Calculated properties

Task: estimate the revTPSS result for K2Pb2AsSb in P3m1.
Answer: calculated widest gap near the Fermi level 0.369 eV and calculated gap between filled and empty levels 0.369 eV